First-principles data

CaSc5Al3 (space group P63/mcm)
functional: DFT (r2SCAN)
ρλ figure of merit along the worst transport axis: 48.0 ×10⁻¹⁶ Ω m²
current spin polarization: 19 %

NaCuCrSe3 (space group P21/m)
functional: DFT (r2SCAN)
ρλ figure of merit along the worst transport axis: 877 ×10⁻¹⁶ Ω m²
current spin polarization: -8 %

FeRh2Pd (space group P4/mmm)
functional: DFT (r2SCAN)
ρλ figure of merit along the worst transport axis: 13.6 ×10⁻¹⁶ Ω m²

VW4Cr5 (space group P4/mmm)
functional: DFT (r2SCAN)
ρλ figure of merit along the worst transport axis: 17.7 ×10⁻¹⁶ Ω m²
current spin polarization: -19 %

Li2Ba3TaO6 (space group P-3m1)
functional: DFT (r2SCAN)
ρλ figure of merit along the worst transport axis: 313 ×10⁻¹⁶ Ω m²
current spin polarization: 39 %

Ac2AgOsO8 (space group P-1)
functional: DFT (r2SCAN)
ρλ figure of merit along the worst transport axis: 183 ×10⁻¹⁶ Ω m²

Ba2Au3Ga (space group Fmmm)
functional: DFT (r2SCAN)
ρλ figure of merit along the worst transport axis: 29.4 ×10⁻¹⁶ Ω m²

Sc5Au2In4 (space group Pbam)
functional: DFT (r2SCAN)
ρλ figure of merit along the worst transport axis: 61.9 ×10⁻¹⁶ Ω m²

Zr2V3Si (space group P63/mmc)
functional: DFT (r2SCAN)
ρλ figure of merit along the worst transport axis: 27.7 ×10⁻¹⁶ Ω m²
current spin polarization: 14 %

Hf3Pd2Ga4 (space group C2/m)
functional: DFT (r2SCAN)
ρλ figure of merit along the worst transport axis: 24.5 ×10⁻¹⁶ Ω m²

Hf4Nb2Ga3C3 (space group C2/c)
functional: DFT (r2SCAN)
ρλ figure of merit along the worst transport axis: 31.4 ×10⁻¹⁶ Ω m²

ZrPt2Au (space group I4/mmm)
functional: DFT (r2SCAN)
ρλ figure of merit along the worst transport axis: 19.5 ×10⁻¹⁶ Ω m²